First-principles data

Q: What does PBEsol+DMFT give for Pt₃Rh (space group P6̄m2) (keeping the Pt₃Au lattice)?
A: The electronic heat capacity coefficient γ is 23.464 mJ/(mol K²).

Task: estimate the r2SCAN result for TiW3 (space group Fm-3m).
Answer: energy above hull 35 meV/atom, cohesive energy 7.19 eV/atom, states at Fermi level 0.78 per eV per atom, unenhanced Sommerfeld coefficient 7.36 mJ/(mol K²), density 15.77 g/cm³ and formation energy with spin-orbit coupling -0.031 eV/atom

Q: What does r2SCAN give for Pd₂VSe₄ (space group C2/m)?
A: The energy above hull is 94 meV/atom, the cohesive energy is 3.79 eV/atom, the states at Fermi level is 0.52 per eV per atom, the unenhanced Sommerfeld coefficient is 8.54 mJ/(mol K²) and the density is 7.08 g/cm³.

Task: estimate the r2SCAN result for LaYRu₄P₄ (space group P4/mmm).
Answer: vibrational entropy (50 K) 22 J/(mol K), vibrational entropy (100 K) 80 J/(mol K), vibrational entropy (200 K) 191 J/(mol K), vibrational entropy (298 K) 275 J/(mol K), vibrational entropy (600 K) 438 J/(mol K) and vibrational entropy (1000 K) 563 J/(mol K)

Q: What does r2SCAN give for Sr₂PtIn₂ (space group C2/m)?
A: The energy above hull is 35 meV/atom, the cohesive energy is 3.54 eV/atom, the states at Fermi level is 0.55 per eV per atom, the unenhanced Sommerfeld coefficient is 6.45 mJ/(mol K²), the density is 6.78 g/cm³ and the formation energy with spin-orbit coupling is -0.712 eV/atom.

Task: estimate the r2SCAN result for MnRu₂ (space group C2/m).
Answer: energy above hull 26 meV/atom, cohesive energy 5.33 eV/atom, states at Fermi level 0.74 per eV per atom, unenhanced Sommerfeld coefficient 5.22 mJ/(mol K²) and density 10.56 g/cm³

Task: estimate the r2SCAN result for Ni3Sn4 with Al on 6 of 12 Sn sites (remark: it fails the test of stability).
Answer: volume change on forming from the elements -6.10 %, heat of formation -0.313 eV/atom and energy above competing phases 0.16 eV/atom

Q: What does PBEsol+DMFT give for TiAgB (space group Cmcm)?
A: The electronic heat capacity coefficient γ is 3.612 mJ/(mol K²).

Q: What does r2SCAN give for WNi2RhPt2 (space group Pmc21)?
A: The energy above hull is 80 meV/atom, the cohesive energy is 5.82 eV/atom, the states at Fermi level is 0.83 per eV per atom, the unenhanced Sommerfeld coefficient is 11.70 mJ/(mol K²), the density is 16.22 g/cm³ and the formation energy with spin-orbit coupling is -0.129 eV/atom.

Task: estimate the r2SCAN result for Y3Mg2Pt3 (space group P63/mcm).
Answer: energy above hull 39 meV/atom, cohesive energy 5.16 eV/atom, states at Fermi level 0.67 per eV per atom, unenhanced Sommerfeld coefficient 12.56 mJ/(mol K²), density 8.61 g/cm³ and formation energy with spin-orbit coupling -1.038 eV/atom

Q: What does r2SCAN give for Mg₃Zr₂Ti₂ (space group Cmmm)?
A: The energy above hull is 108 meV/atom, the cohesive energy is 3.60 eV/atom, the states at Fermi level is 0.51 per eV per atom, the unenhanced Sommerfeld coefficient is 8.47 mJ/(mol K²) and the density is 3.89 g/cm³.

Q: What does PBEsol+DMFT give for Nb₂Rh₂In (space group I4/mmm)?
A: The electronic heat capacity coefficient γ is 13.325 mJ/(mol K²).

Task: estimate the PBEsol+DMFT result for CoPtNi₃ (space group I4mm).
Answer: electronic heat capacity coefficient γ 82.80 mJ/(mol K²)

Task: estimate the r2SCAN result for ZrMoMn (space group Imma).
Answer: energy above hull 41 meV/atom, cohesive energy 4.96 eV/atom, states at Fermi level 0.69 per eV per atom, unenhanced Sommerfeld coefficient 4.89 mJ/(mol K²) and density 7.91 g/cm³

Q: What does r2SCAN give for La₃Au₄Al₂ (space group C2/m)?
A: The energy above hull is 4 meV/atom, the cohesive energy is 4.49 eV/atom, the states at Fermi level is 0.71 per eV per atom, the unenhanced Sommerfeld coefficient is 15.03 mJ/(mol K²), the density is 9.76 g/cm³ and the formation energy with spin-orbit coupling is -0.887 eV/atom.

Q: What does r2SCAN give for Pd₄Au₂Bi₃ (space group C2/m)?
A: The energy above hull is 85 meV/atom, the cohesive energy is 3.49 eV/atom, the states at Fermi level is 0.28 per eV per atom, the unenhanced Sommerfeld coefficient is 6.03 mJ/(mol K²), the density is 13.2 g/cm³ and the formation energy with spin-orbit coupling is -0.089 eV/atom.